Q: What does r²SCAN give for Ca₂LaNdO₄ in Imma, No. 74?
A: The volume of the conventional unit cell is 484.5 Å³, the number of atoms in the cell is 32 and the volume per atom is 15.14 Å³.

Task: estimate the r2SCAN+D3(BJ) result for Cs2AgInCl6 double perovskite in Fm-3m.
Answer: volume of the conventional unit cell 1141 Å³, number of formula units Z 4 and volume per atom 28.53 Å³

Task: estimate the GGA-PBEsol result for Ge₂N₂O in Cmc2₁, No. 36.
Answer: cell volume (Z = 4) 277.0 Å³

Task: estimate the r²SCAN result for Si₃C in R3m, No. 160.
Answer: cell volume (hexagonal axes) 176.5 Å³ and number of atoms in the cell 12

Task: estimate the r2SCAN+D4 result for paraelectric SbSI.
Answer: unit cell volume 367.1 Å³ and number of formula units Z 4

Q: What does PET-OMat-S (machine-learned potential) give for Ge₅Si₄C₃ in Pm, No. 6?
A: The unit cell volume is 199.3 Å³ and the number of formula units Z is 1.

Q: What does r2SCAN+rVV10 give for KBa₂GdTe₄ in Fmm2, No. 42?
A: The unit cell volume is 1275 Å³ and the number of atoms in the cell is 32.

Task: estimate the r²SCAN result for Ti₃SnO₈ in C222, No. 21.
Answer: conventional cell volume 288.6 Å³, number of formula units Z 2 and volume per atom 12.02 Å³

Task: estimate the GGA-PBEsol result for KLiBe₂P₂ in P3̄m1, No. 164.
Answer: unit cell volume 99.77 Å³ and number of formula units Z 1

Task: estimate the PBEsol+D3(BJ) result for zinc-blende GaN in F-43m.
Answer: volume of the unit cell (Z = 4) 90.49 Å³ and volume per atom 11.31 Å³

Q: What does r²SCAN give for La₂Ni₃PdSb₄ in P4̄m2, No. 115?
A: The cell volume V (Z = 1) is 208.8 Å³.

Q: What does GGA-PBEsol give for CsPdCl₃ in Ibam, No. 72?
A: The volume of the conventional unit cell (Z = 8) is 1241 Å³ and the volume per atom is 31.03 Å³.